Calculated properties

hexagonal MgV$_4$AlC$_2$ (11$\bar{2}$0) surface (P$\bar{6}$m2), 7.3 Å thick
functional: DFT (r2SCAN)
density of states within about 0.2 eV of the Fermi energy: 0.722 states/eV per atom